First-principles data

ZnWO4 (zinc tungstate) in #13, tungsten interstitial (W_{i}) by HSE06 hybrid DFT (remark: further charges may be stable) => transition level ε(0/+) measured from the VBM 3.12 eV, transition level ε(0/+) measured down from the CBM 1.26 eV
SrTiSiO5 in C2/c, Al on Ti's site by r2SCAN with HSE06 band edges => transition level ε(0/+) measured from the VBM 0.97 eV, transition level ε(0/+) measured down from the CBM 3.55 eV, transition level ε(−/0) measured from the VBM 1.14 eV, transition level ε(−/0) measured down from the CBM 3.38 eV
Ca2Ge3O8 in #12, lithium substitutional on calcium (Li_{Ca}) by r2SCAN with HSE06 band edges (remark: further charges may be stable) => transition level ε(−/0) measured from the VBM 1.58 eV, transition level ε(−/0) measured down from the CBM 3.48 eV
Hf2TeS6 in #12, chlorine substitutional on sulfur (Cl_{S}), site 4i at 0.49 0 0.74 by r2SCAN+rVV10 with HSE06 band edges => transition level ε(−/+) measured from the VBM 1.35 eV, transition level ε(−/+) measured down from the CBM 0.40 eV
Cu2O (cuprous oxide) in #224, zinc substitutional on copper neighboring a magnesium substitutional on copper (Zn_{Cu}–Mg_{Cu}) by r2SCAN meta-GGA (remark: the host may rearrange around Mg_Cu–Zn_Cu(+1)) => transition level ε(+/2+) measured from the VBM -0.37 eV
Li2(OH)I in Pnma, H vacancy by r2SCAN with HSE06 band edges => transition level ε(0/+) measured from the VBM 1.38 eV, transition level ε(0/+) measured down from the CBM 4.07 eV, transition level ε(−/0) measured from the VBM 2.32 eV, transition level ε(−/0) measured down from the CBM 3.13 eV
YNbO4 (yttrium niobate) in #12, oxygen vacancy (V_{O}), site 4i at 0.13 0 0.97 by HSE06 hybrid DFT (remark: further charges may be stable; By its imaginary polar vibration the perfect crystal would distort at 0 K, and these numbers are for the undistorted form) => transition level ε(0/2+) measured from the VBM 4.14 eV, transition level ε(0/2+) measured down from the CBM 0.72 eV
Al2Ba2O5 in #74, oxygen interstitial (O_{i}) by r2SCAN with HSE06 band edges (remark: further charges may be stable; The perfect crystal gains by a distortion that a defect or a carrier set off in another calculation, so it is probably unstable at 0 K, and these numbers are for the undistorted form) => transition level ε(2−/−) measured from the VBM 1.54 eV, transition level ε(2−/−) measured down from the CBM 2.62 eV
BaGeTeO6 in P-6c2, Ni on Te's site by r2SCAN with HSE06 band edges (remark: further charges may be stable) => transition level ε(0/+) measured from the VBM 0.86 eV, transition level ε(0/+) measured down from the CBM 4.09 eV, transition level ε(−/0) measured from the VBM 1.72 eV, transition level ε(−/0) measured down from the CBM 3.23 eV, transition level ε(2−/−) measured from the VBM 2.65 eV, transition level ε(2−/−) measured down from the CBM 2.30 eV
ZB indium phosphide, tin substitutional on indium neighboring a selenium substitutional on phosphorus (Sn_{In}–Se_{P}) by r2SCAN meta-GGA => transition level ε(+/2+) measured from the VBM 0.96 eV, transition level ε(0/+) measured from the VBM 1.04 eV
InBiTe2 in #160, interstitial hydrogen (H_{i}) by r2SCAN+rVV10 with HSE06 band edges (remark: The perfect crystal gains by a distortion that a defect or a carrier set off in another calculation, so it is probably unstable at 0 K, and these numbers are for the undistorted form) => transition level ε(−/0) measured from the VBM 0.00 eV, transition level ε(−/0) measured down from the CBM 0.15 eV
InScS2 in #166, scandium interstitial (Sc_{i}) by HSE06 hybrid DFT => transition level ε(+/3+) measured from the VBM 0.33 eV, transition level ε(+/3+) measured down from the CBM 0.51 eV
2H-MoS2 in P63/mmc, interstitial Fe by HSE06 hybrid DFT => transition level ε(+/2+) measured from the VBM 0.48 eV, transition level ε(+/2+) measured down from the CBM 0.98 eV, transition level ε(0/+) measured from the VBM 1.28 eV, transition level ε(0/+) measured down from the CBM 0.18 eV
marcasite-type ruthenium ditelluride, antimony substitutional on tellurium (Sb_{Te}) by DD-RSH-CAM (remark: further charges may be stable) => transition level ε(−/0) measured from the VBM 0.01 eV, transition level ε(−/0) measured down from the CBM 0.94 eV
moganite (silica), oxygen vacancy (V_{O}), site 8f at 0.21 0.43 0.69 by HSE06 hybrid DFT (remark: further charges may be stable) => transition level ε(0/2+) measured from the VBM 2.52 eV, transition level ε(0/2+) measured down from the CBM 5.26 eV
diamond cubic silicon in #227, interstitial chromium neighboring an aluminum substitutional (Cr_{i}–Al_{Si}) by r2SCAN meta-GGA => transition level ε(0/+) measured from the VBM 0.13 eV